Compound & Space group & Functional & Fermi-level DOS projected onto Cr 3d orbitals (per eV per Cr atom) & Fermi-level DOS projected onto Rh 4d orbitals (per eV per Rh atom) & Fermi-level DOS projected onto P 3p orbitals (per eV per P atom) \\
\hline
Cr$_{3}$RhP$_{4}$ & #6 & DFT-r2SCAN & 0.79 & 0.47 & 0.17 \\